## Hf5Sb3 [Pnma]
r2SCAN meta-GGA results
density of states at the Fermi level: 0.63 per eV per atom

## triclinic Ta2Nb4Mo [P-1]
r2SCAN meta-GGA results
volume per atom: 17.6 Å^3/atom

## Pb2MnO4 [P-421c]
BLYP results
formation energy: -1.48 eV per atom

## Mn2CoGaC [P4/mmm]
r2SCAN meta-GGA results
average Bader volume of Mn: 10.7 Å³
average Bader volume of Co: 11.6 Å³
average Bader volume of Ga: 16.5 Å³
average Bader volume of C: 9.3 Å³

## triclinic C9H12O8Zn [P-1]
r²SCAN+rVV10 results
Vzz(Zn): -3.11 ×10²¹ V/m²
zinc electric field gradient (EFG) asymmetry parameter: 0.39
magnitude of e²qQ/h at the Zn site: 9.17 MHz
max. NQR freq. (Zn): 2.67 MHz

## BaV2CoO8 [P-3]
SevenNet-0 (machine-learned potential) results
remark: doubtful: it relaxed to a cell whose proportions differ from the given one's by over 8%
C44: 21.88 GPa
Poisson's ratio from the Hill-averaged bulk and shear moduli: 0.219
polycrystalline P-wave velocity: 3.588 km/s
vt (polycrystal): 2.151 km/s
θD from elastic constants: 290.8 K

## rhombohedral Cd4Te3Se [R3m], In substitutional on Cd, 3a site at x = 0, y = 0, z = 0.74, growth conditions giving the lowest defect formation energy
r²SCAN+rVV10 with HSE06 band edges results
energy of defect formation with the Fermi level at the gap centre: -0.20 eV

## P213 PdGa(110)/F-43m GaP(110) interface
r²SCAN+rVV10 results
shortest interfacial contact distance: 2.31 Å
interfacial dipole energy: -0.418 eV

## rhombohedral Ba3Mg3Sb2AsH3 [R3]
LAK results
volume per atom: 25.6 Å^3/atom

## hexagonal YbIrSn [P-62m]
r2SCAN meta-GGA results
elastic constant C11: 167 GPa
elastic constant C12: 105 GPa
elastic constant C13: 95.8 GPa
elastic constant C33: 134 GPa
elastic constant C44: 55.1 GPa

## monoclinic Cu2ZnCdV2O8 [C2/m], (001) biaxial strain, ε = +3%
r2SCAN meta-GGA results
lattice parameter a: 9.054 Å
unit-cell parameter b: 5.978 Å
unit-cell edge length c: 6.244 Å
volumetric mass density: 5.255 g/cm3
nearest-neighbor distance averaged over all atoms: 1.827 Å
minimum distance from Zn to its nearest neighbors: 2.136 Å

## cubic Cu3TaTe4 [P-43m], (310)-oriented surface
r2SCAN meta-GGA results
remark: may be polar
specific surface energy: 0.55 J m-2

## triclinic MgSnP2O7 [P-1]
r2SCAN meta-GGA results
Vzz(Mg): -2.91 ×10²¹ V/m²
magnesium electric field gradient (EFG) asymmetry parameter: 0.27
magnitude of e²qQ/h at the Mg site: 14.0 MHz
max. NQR freq. (Mg): 4.15 MHz
Vzz(Sn): 12.8 ×10²¹ V/m²
tin electric field gradient (EFG) asymmetry parameter: 0.95

## tetragonal H4Si9O16 [I-4]
r²SCAN+rVV10 results
G: 8 GPa
tensile modulus: 16 GPa

## tetragonal Sr2La4Bi3O2 [I4/mmm]
r²SCAN+rVV10 results
reflectivity at 450 nm: 39 %
reflectivity at 550 nm: 33 %
reflectivity at 633 nm: 26 %
reflectivity at 650 nm: 25 %

## Sr3Al2N4 [Pnna], at 600 K
r2SCAN meta-GGA results
phonon frequency below which 50% of the heat is carried for a grain size of 100 nm: 110 cm^-1
phonon frequency below which 90% of the heat is carried for a grain size of 100 nm: 463 cm^-1

## rhombohedral Mg4HgS5 [R3m], small electron polaron
r2SCAN meta-GGA results
remark: no self-trapped carrier was found
EST: 0.00 eV

## Cu2CdGeSe2S2 [C2], Sm on Cd's site
r²SCAN with HSE06 band edges results
remark: 4f levels left out
(+/0) level relative to the valence band maximum: 1.19 eV
donor ionization energy (+/0): 0.01 eV

## monoclinic Li2SrCeCl8 [P2/m]
r²SCAN+rVV10 results
energy above the hull (EAH): 73 meV per atom
cohesion energy: 3.99 eV per atom
volumetric mass density: 2.75 g/cm3

## triclinic NaTl2TiCl6 [P-1]
r²SCAN+U+rVV10 results
energy above the hull (EAH): 0.0 meV per atom
volumetric mass density: 4.48 g/cm3
formation enthalpy with spin-orbit coupling: -1.636 eV per atom

## cubic Ba2C [Fm-3m]
r2SCAN meta-GGA results
volumetric mass density: 5.52 g/cm3
cohesion energy: 3.33 eV per atom
electronic density of states at the Fermi level N(EF): 0.088 per eV per atom

## 2H-BaNiO3, Lu substitutional on Ba, 1-in-6 replacement
r²SCAN+rVV10 results
total spin magnetic moment of the cell: 1 Bohr magnetons
maximum local spin moment: 0.819 Bohr magnetons

## tetragonal Zr3BC3 [P4/mmm]
MS-B86bl results
volume per atom: 12.4 Å^3/atom

## monoclinic CsMgTiI6 [C2]
r²SCAN+U+rVV10 results
energy above the hull (EAH): 61 meV per atom
volumetric mass density: 3.96 g/cm3
formation enthalpy with spin-orbit coupling: -1.166 eV per atom

## rhombohedral Ca2PdZn3 [R-3m]
r2SCAN meta-GGA results
real part of the dielectric function at 633 nm: -14
optical dielectric constant (imaginary part, 633 nm): 11

## TaNbCo3Al3 [P4mm], Au substituting for Co (next to 4 Al, 4 Co and 4 Ta), 1 in 12
SOGGA results
remark: doubtful: it includes the strain energy of another functional's geometry
substitution energy: 0.26 eV

## tetragonal BaMnC [P4/nmm]
r²SCAN+rVV10 results
interband part of Im ε(ω) at a photon energy of 3 eV: 5.8
interband part of Im ε(ω) at a photon energy of 5 eV: 6.9

## Cs2SiSe3 [C2/m]
r²SCAN+rVV10 results
elastic constant C46: 0.6 GPa

## trigonal CsPmCr2O8 [P-3m1]
r2SCAN meta-GGA results
electron effective mass mn* (density of states): 3.0 m₀
NC (300 K): 1.3e+20 cm⁻³
energy offset of the second conduction band from the first: 0.00 eV
effective mass of holes: 4.5 m₀
hole DOS effective mass: 6.6 m₀
Nv at 300 K: 4.2e+20 cm⁻³

## orthorhombic Bi(SH)S [Pnma]
HSE06 hybrid DFT results
calculated Eg (direct): 2.84 eV
calculated band gap in the presence of spin-orbit coupling: 1.64 eV
calculated min. direct gap (incl. SOC): 2.00 eV

## tetragonal Cs5S3 [I4/m]
r²SCAN+rVV10 results
volume per atom: 37.1 Å^3/atom

## cubic BaB6 [Pm-3m]
r2SCAN meta-GGA results
density of states at the Fermi level: 0.010 per eV per atom